| compound | space group | method | formation energy [eV/atom] |
|---|---|---|---|
| In2BiS (indium bismuth sulfide) | R-3m, no. 166 | rMS-RPBEl | -0.1 |